Formula; Space group; Functional; Result
ordered ZnS0.5Se0.5; P3m1, no. 156; GGA-PBE; unit cell volume (12 atoms) 261.9 Å³
Mn2RuAl3; P4/mmm; HSE; "unit cell volume (6 atoms) 86.96 Å³; volume per atom 14.49 Å³"
1T-NbSe2; P-3m1, no. 164; GFN1-xTB (tight binding); "unit cell volume 51.89 Å³; number of formula units Z 1"
NiCu intermetallic; I41/amd, no. 141; SevenNet-l3i5 (machine-learned potential); "unit cell volume 89.13 Å³; number of formula units Z 4; volume per atom 11.14 Å³"
LiMnPO4; I-4, no. 82; GGA-PBE; unit cell volume (14 atoms) 180.0 Å³
Ti6Al2O; P-3m1; GGA-PBEsol; "unit cell volume 132.1 Å³; number of atoms in the cell 9; volume per atom 14.68 Å³"
Sc3Zr7Pt7Au3Pb7Sn3; R3m; r2SCAN+rVV10; unit cell volume (hexagonal axes, 90 atoms) 2004 Å³
Al3As2Bi; P3m1, no. 156; PET-OMat-S+D3(BJ) (machine-learned potential); unit cell volume (Z = 1) 153.6 Å³